Calculated properties

Within r2SCAN+rVV10, AcHBrCl (space group R3m) is found to have a closest Ac–H contact distance of 2.46 angstrom, a closest Ac–Cl contact distance of 3.02 angstrom and a closest H–Br contact distance of 3.17 angstrom.
Within r²SCAN, Sr2Sc4As3O2 (space group No. 139) is found to have a closest Sc–O contact distance of 2.16 angstrom, a closest Sr–O contact distance of 2.60 angstrom and a closest Sc–As contact distance of 2.79 angstrom.
Within r²SCAN, Pd6Au5Zn (space group No. 65) is found to have a closest Pd–Zn contact distance of 2.66 angstrom and a closest Pd–Au contact distance of 2.70 angstrom.
Within r²SCAN, Ta6CoAs2 (space group No. 189) is found to have a closest Ta–Co contact distance of 2.45 angstrom and a closest Ta–As contact distance of 2.69 angstrom.
Within r²SCAN, V4ZnGeN2 (space group No. 187) is found to have a closest V–N contact distance of 1.99 angstrom, a closest V–Ge contact distance of 2.64 angstrom and a closest V–Zn contact distance of 2.73 angstrom.
NaCaFeH6 (space group F-43m) was studied in r²SCAN, where its closest Fe–H contact distance equals 1.58 angstrom, its closest Ca–H contact distance equals 2.49 angstrom and its closest Na–H contact distance equals 2.49 angstrom.
Within r²SCAN, YCo4Zn (space group F-43m) is found to have a smallest cobalt–cobalt separation d_min of 2.45 angstrom, a closest Co–Zn contact distance of 2.87 angstrom and a closest Y–Co contact distance of 2.87 angstrom.
Within r2SCAN+U, Rb2PuCl5 (space group No. 62) is found to have a closest Pu–Cl contact distance of 2.75 angstrom and a closest Rb–Cl contact distance of 3.27 angstrom.
Within r²SCAN, Ba2CrNpS6 (space group No. 12) is found to have a closest Cr–S contact distance of 2.41 angstrom, a closest Np–S contact distance of 2.55 angstrom and a closest Ba–S contact distance of 3.17 angstrom.
Cu2Sc2Ge4O13 (space group No. 11) was studied in r2SCAN+U, where its closest Ge–O contact distance equals 1.72 angstrom, its closest Cu–O contact distance equals 1.93 angstrom and its closest Sc–O contact distance equals 2.07 angstrom.
Within r²SCAN, Ti2CoIr (space group No. 225) is found to have a closest Ti–Co contact distance of 2.64 angstrom and a closest Ti–Ir contact distance of 2.64 angstrom.
Within r²SCAN, Sr3La3Sn4 (space group No. 38) is found to have a smallest tin–tin separation d_min of 2.89 angstrom, a closest Sr–Sn contact distance of 3.37 angstrom and a closest La–Sn contact distance of 3.44 angstrom.
V6MoFe (space group No. 65) was studied in r²SCAN, where its closest V–Fe contact distance equals 2.54 angstrom, its smallest vanadium–vanadium separation d_min equals 2.55 angstrom and its closest V–Mo contact distance equals 2.56 angstrom.
Within r²SCAN, PuMoB4 (space group No. 55) is found to have a smallest boron–boron separation d_min of 1.77 angstrom, a closest Mo–B contact distance of 2.37 angstrom and a closest Pu–B contact distance of 2.71 angstrom.
Within r²SCAN, La2PdSi3 (space group No. 69) is found to have a smallest silicon–silicon separation d_min of 2.38 angstrom, a closest Pd–Si contact distance of 2.42 angstrom, a closest La–Si contact distance of 3.22 angstrom and a closest La–Pd contact distance of 3.26 angstrom.
Sn2MoF8 (space group No. 2) was studied in r2SCAN+U+rVV10, where its closest Mo–F contact distance equals 1.93 angstrom and its closest Sn–F contact distance equals 2.08 angstrom.
Au2Zn4Sn (space group No. 136) was studied in r²SCAN, where its closest Au–Zn contact distance equals 2.61 angstrom and its closest Au–Sn contact distance equals 3.02 angstrom.
Within r²SCAN, Ca3Co4Ge4 (space group No. 217) is found to have a closest Co–Ge contact distance of 2.29 angstrom and a closest Ca–Ge contact distance of 2.98 angstrom.
Within r²SCAN, Li4SnOsO6 (space group No. 5) is found to have a closest Os–O contact distance of 2.00 angstrom, a closest Li–O contact distance of 2.06 angstrom and a closest Sn–O contact distance of 2.07 angstrom.
Within r²SCAN, BaPd2SnS4 (space group I-42m) is found to have a closest Pd–S contact distance of 2.46 angstrom, a closest Sn–S contact distance of 2.47 angstrom and a closest Ba–S contact distance of 3.19 angstrom.
Within r2SCAN+rVV10, Ag2Bi2NpS6 (space group No. 12) is found to have a closest Np–S contact distance of 2.69 angstrom, a closest Ag–S contact distance of 2.70 angstrom and a closest Bi–S contact distance of 2.77 angstrom.
La6SnSb5 (space group No. 12) was studied in r2SCAN+rVV10, where its closest La–Sb contact distance equals 3.25 angstrom and its closest La–Sn contact distance equals 3.28 angstrom.
Au7Ga3 (space group No. 186) was studied in r²SCAN, where its closest Au–Ga contact distance equals 2.62 angstrom.
RbGaAs (space group No. 12) was studied in r2SCAN+rVV10, where its closest Ga–As contact distance equals 2.55 angstrom and its closest Rb–As contact distance equals 3.23 angstrom.
Within r2SCAN+rVV10, C23H38N2O (space group No. 5) is found to have a closest C–H contact distance of 1.09 angstrom, a closest C–O contact distance of 1.23 angstrom, a closest C–N contact distance of 1.38 angstrom and a smallest carbon–carbon separation d_min of 1.51 angstrom.
Within r²SCAN, chernovite (yttrium arsenate) is found to have a closest As–O contact distance of 1.69 angstrom and a closest Y–O contact distance of 2.30 angstrom.
C14H20N2O2 (space group No. 14) was studied in r2SCAN+rVV10, where its closest C–H contact distance equals 1.08 angstrom, its smallest carbon–carbon separation d_min equals 1.39 angstrom, its closest C–N contact distance equals 1.41 angstrom and its closest C–O contact distance equals 1.42 angstrom.
C8H6BrNS (space group No. 19) was studied in r2SCAN+rVV10, where its closest C–H contact distance equals 1.08 angstrom, its closest C–N contact distance equals 1.16 angstrom, its smallest carbon–carbon separation d_min equals 1.35 angstrom, its closest C–S contact distance equals 1.72 angstrom and its closest C–Br contact distance equals 1.89 angstrom.
CaGe (space group No. 63) was studied in r²SCAN, where its smallest germanium–germanium separation d_min equals 2.58 angstrom and its closest Ca–Ge contact distance equals 3.10 angstrom.
KTlNbCl6 (space group No. 163) was studied in r2SCAN+rVV10, where its closest Nb–Cl contact distance equals 2.42 angstrom, its closest K–Cl contact distance equals 3.11 angstrom and its closest Tl–Cl contact distance equals 3.15 angstrom.
Cs3NaZn2Cl8 (space group P-3m1) was studied in r2SCAN+rVV10, where its closest Zn–Cl contact distance equals 2.20 angstrom, its closest Na–Cl contact distance equals 2.72 angstrom and its closest Cs–Cl contact distance equals 3.30 angstrom.
SmCoB5O10 (space group No. 14) was studied in r2SCAN+U, where its closest B–O contact distance equals 1.34 angstrom, its closest Co–O contact distance equals 2.06 angstrom and its closest Sm–O contact distance equals 2.32 angstrom.